First-principles data

| crystal | symmetry | theory | remark | formation energy from the elements [eV atom⁻¹] |
|---|---|---|---|---|
| AlB4N3P2 | Cm | r2SCAN | - | -0.49 |
| NTiZr2 | Immm | rev-vdW-DF2 | doubtful: it includes the strain energy of another functional's geometry | -1.03 |